Calculated properties

compound  symmetry  case  theory  remark  magnetic moment [μB per atom]
Ni8CoSn4Te8  P6_3/mmc  -  r²SCAN  the magnetic order is undecided  0.12
gamma-Fe2WO6  -  -  r²SCAN+U  -  0.00
Nb5GaSn3  P6_3/mcm  -  r²SCAN  -  0.00
MnIrCoSn  F-43m  -  r²SCAN  -  1.28
Gd3CuO6  Cmmm  -  r²SCAN+U  the magnetic order is undecided  0.70
IrCuO4  Cmmm  -  PBEsol+SOC  -  0.05
Fe3Co4Pt3  P3m1  -  GGA-PBEsol  -  1.58
V2MoPt8  C2/m  -  r²SCAN  -  0.00
Ti3Zn2O  -  (001) film, about 8 Å thick (on the ordered crystal's own axes), with Hf for the outermost Ti  GGA-PBEsol  -  0.02
LiTi3Pd2O  Fd-3m  -  r²SCAN  the magnetic order is undecided  0.08
Y3Ni2Sn2  Immm  -  r²SCAN  -  0.00
divanadium pentoxide (V2O5)  P2_1/m  -  r²SCAN+D4  -  0.00
CoPdCuSn  P3m1  (11-20) facet, 7.8 Å thick film  GGA-PBEsol  -  0.40
Gd6UO12  R-3  -  r²SCAN  -  0.00
HfVSi2O7  C2  P = 1.5 GPa  r²SCAN  -  0.27
GaSiSb  P4_12_12  -  r²SCANh  -  0.00
Hf2Fe7  C2/m  sheared by +2.25% between the [100] and [010] axes  GGA-PBEsol  -  1.44
Cu2CdGeTeS3  Cm  -  r²SCAN+rVV10  -  0.00
FePdAu  Cmcm  -  r²SCAN  -  1.16
Sc6Al2O  Fm-3m  -  r²SCAN  the magnetic order is undecided  0.00
aluminium orthophosphate-31  R-3  -  HSE  -  0.00
GdYSe2F2  P4mm  -  r²SCAN  -  0.00
V2ZnSi3  C2  -  r²SCAN  the magnetic order is undecided  0.00
CrIr3  Pm-3m  -  DFT-LDA  -  0.26